Simulation summary

Compound, Method, Remark, Result
Ta(110) deposited on LaLuO3(100), r²SCAN+rVV10, this method failed a lab check: work of separation, work of separation 2.09 J/m²
Ta(100) deposited on LaS(100), r²SCAN+rVV10, -, work of separation 1.80 J/m²; shortest distance across 2.50 Å; contact potential 1.95 eV